Simulation summary

Compound & Symmetry & Functional & Remark & Result \\
\hline
SbTaC2 & P63mc & DFT-PBEsol & doubtful: it relaxed to a cell whose proportions differ from the given one's by over 8% & unit cell volume 142.9 Å³; number of atoms in the cell 8; volume per atom 17.87 Å³ \\
9R Cu & - & EAM (force field) & - & cell volume V (hexagonal axes, 9 atoms) 107.3 Å³ \\
Hf$_{2}$ZnAl & Pmmm & DFT (r2SCAN) & - & volume of the conventional unit cell (4 atoms) 72.66 Å³ \\
Sc2NbCo2 & Immm & DFT (r2SCAN) & - & unit cell volume 168.7 Å³; number of formula units Z 2 \\
Cd$_{2}$HgZnSe$_{4}$ & Pm & PET-OMat-S (machine-learned potential) & - & volume of the unit cell (8 atoms) 227.8 Å³ \\
Rh2GeBi & P21/c & DFT (r2SCAN) & - & conventional cell volume (16 atoms) 286.1 Å³; volume per atom 17.88 Å³ \\
TaW4Mo & P-3m1 & PET-OMAD-S (machine-learned potential) & - & unit-cell volume (Z = 1) 95.45 Å³ \\
Li$_{2}$PbCl$_{6}$ & C2 & r²SCAN+rVV10 & - & unit cell volume (Z = 2) 421.6 Å³ \\
ZrNi$_{2}$As & P6$_{3}$/mmc & DFT (r2SCAN) & - & cell volume V (8 atoms) 113.7 Å³ \\
β-NaFeO$_{2}$ & - & vdW-DF-cx & - & cell volume (Z = 4) 216.0 Å³ \\
In$_{2}$CoAu$_{3}$Sn$_{3}$ & P3m1 & r²SCAN+rVV10 & not the ground state & cell volume (Z = 1) 202.8 Å³ \\
NiZnSn$_{2}$ & P$\bar{3}$m1 & SevenNet-l3i5 (machine-learned potential) & - & volume of the unit cell (4 atoms) 79.89 Å³ \\
RuNi$_{2}$Cu & R3m & DFT-PBEsol & - & cell volume V (hexagonal axes) 138.5 Å³; number of atoms in the cell 12 \\
Sr$_{2}$Si$_{3}$Al & P$\bar{6}$m2 & r²SCAN+SOC & - & conventional cell volume 143.5 Å³; number of formula units Z 1 \\
Ba4O(O2)3 & C2/m & DFT (r2SCAN) & - & volume of the unit cell 390.3 Å³; number of atoms in the cell 22 \\
RuCo2AlC & P4/mmm & DFT (r2SCAN) & doubtful & unit cell volume 55.58 Å³; number of atoms in the cell 5 \\
TiCu$_{2}$Zn & Fm$\bar{3}$m & DFT (r2SCAN) & - & unit cell volume 209.0 Å³; number of formula units Z 4 \\
GaAsSSe$_{3}$ & P1 & DFT (r2SCAN) & - & volume of the unit cell (Z = 1) 161.9 Å³ \\
Fe$_{2}$TiO$_{5}$ & C2 & r²SCAN+U & - & unit cell volume 673.3 Å³; number of atoms in the cell 64 \\
Nb$_{6}$GaPt & Pm$\bar{3}$ & SevenNet-0 (machine-learned potential) & - & volume of the unit cell (8 atoms) 141.1 Å³; volume per atom 17.64 Å³ \\
MgZn$_{4}$Co$_{6}$O$_{16}$ & Cm & r²SCAN+U & - & cell volume V 534.6 Å³; number of atoms in the cell 54 \\
Mg7NiSc16O32 & P-43m & r²SCAN0 & - & volume of the unit cell 660.8 Å³; number of formula units Z 1 \\
CaLaCuFeO6 & Pc & r²SCAN+U & - & volume of the conventional unit cell (20 atoms) 224.8 Å³ \\
Gd$_{3}$Ag$_{3}$SiGe$_{2}$ & P$\bar{6}$ & SevenNet-0 (machine-learned potential) & - & cell volume V (9 atoms) 191.6 Å³ \\